Q: What does DFT (PBEsol) give for tetragonal InP2O4Br (#123)?
A: The DOS near E_F (about ±0.2 eV) is 0.124 states/eV per atom.